Q: What does DFT (r2SCAN) give for Ag2CuInSe4 [I-42m]?
A: The real dielectric function ε_1(633 nm) is 4.4 and the imaginary relative permittivity (2nk) at 633 nm is 3.8.

Q: What does DFT (r2SCAN) give for NbVW [Cmme]?
A: The real dielectric function ε_1(633 nm) is -4.9 and the imaginary relative permittivity (2nk) at 633 nm is 27.

Task: estimate the r2SCAN+rVV10 result for La6As3TeS2 [C2/m].
Answer: real dielectric function ε_1(633 nm) 6.0 and imaginary relative permittivity (2nk) at 633 nm 1.4

Task: estimate the DFT (r2SCAN) result for scandium monosulfide [P6_3/mmc].
Answer: real dielectric function ε_1(633 nm) -9.2 and imaginary relative permittivity (2nk) at 633 nm 8.2

Task: estimate the DFT (r2SCAN) result for Hf2IrGe2 [C2/m].
Answer: real dielectric function ε_1(633 nm) 7.7 and imaginary relative permittivity (2nk) at 633 nm 20

Q: What does DFT (r2SCAN) give for Mn2FeGe3 [Cmmm]?
A: The real dielectric function ε_1(633 nm) is 5.4 and the imaginary relative permittivity (2nk) at 633 nm is 24.